When monoclinic I4 S1 Ta1 Tl1 (C2) is calculated with r2SCAN+rVV10, the conventional cell volume (Z = 2) is 498.0 Å³.